FrK2As in P-3m1 was studied in DFT-r2SCAN, where its volume per atom equals 42.3 Å³/atom.